Simulation summary

Within PW91, cubic perovskite barium stannate (at a pressure of 5 GPa) is found to have a calculated lowest direct band-gap energy E_dir of 1.704 eV. Measurements on BaSnO3 (cubic perovskite, Pm-3m) at ambient pressure find a smallest direct gap of 3.5 eV (approximate). Within PBEsol, rhombohedral sodium azide is found to have a calculated lowest direct band-gap energy E_dir of 4.421 eV.